CuAlSeS (space group No. 24)
functional: r2SCAN with independent particles and HSE06's gap, where absorption reaches 1 per μm
absorption onset (α = 1 μm⁻¹): 2.84 eV

yttrium monoaluminate (YAlO3) (space group No. 62)
functional: r2SCAN
theoretical density: 5.35 g/cm³
E_hull (compound itself excluded from the hull): -1 meV atom⁻¹
cohesive energy: 6.88 eV atom⁻¹
experiment: density 5.35 g/cm³ (orthorhombic perovskite)

zirconium nickel phosphide (Zr2NiP) (space group No. 11)
functional: r2SCAN
E_f: -1.08 eV atom⁻¹

Sn7Ge3Si2 (space group No. 156)
functional: PET-MAD-S 1.6 (machine-learned potential)
E_f: 0.10 eV atom⁻¹

iron cobalt boride (FeCoB) (space group No. 127)
functional: r2SCAN
average volume per atom: 8.9 Å³ per atom

Sr2Au6Ge3 (space group P-62m)
functional: r2SCAN
elastic constant C11: 122 GPa
elastic constant C12: 71.8 GPa
elastic constant C13: 43.5 GPa
elastic constant C33: 110 GPa

Ac2NHTe (space group No. 119)
functional: r2SCAN shifted to the HSE06 gap + spin-orbit coupling
refractive index in the long-wavelength limit: 2.64
high-frequency relative permittivity: 6.98
refractive index at 589 nm: 2.86
static electronic birefringence: 0.034
optical birefringence at 589 nm: 0.011
E_onset (direct absorption, α = 1/μm): 1.98 eV

barium copper antimonide (BaCuSb) (space group No. 194)
functional: r2SCAN+rVV10
solar absorptance of an opaque sample: 59 %
visible light transmission (VLT) through a 10 nm film: 28 %
hyperbolic bandwidth: 0.00 eV
average interband dielectric loss factor ε″ over the 800–2500 nm band: 1.5